Computed values

Ga<sub>2</sub>Ni<sub>2</sub>Mg in P4/mbm / r2SCAN / mean interband ε″ (800–2500 nm) 36
Ga<sub>3</sub>Zn<sub>3</sub>Zr<sub>2</sub> in Pmmm / r2SCAN / mean interband ε″ (800–2500 nm) 12
L10 PtNi in P4/mmm / r2SCAN / mean interband ε″ (800–2500 nm) 42
YTi2Pt2In3 in Amm2 / r2SCAN / mean interband ε″ (800–2500 nm) 42
GaZn<sub>4</sub>Zr<sub>5</sub> in P4/mmm / r2SCAN / mean interband ε″ (800–2500 nm) 28
BiY<sub>2</sub>As in P6<sub>3</sub>/mmc / r²SCAN+rVV10 / mean interband ε″ (800–2500 nm) 9.6
Zn<sub>2</sub>Ir<sub>2</sub>Co<sub>2</sub>TaZr in P-4m2 / r2SCAN / mean interband ε″ (800–2500 nm) 25
Ga<sub>2</sub>CrV<sub>5</sub> in I4/mmm / r2SCAN / mean interband ε″ (800–2500 nm) 43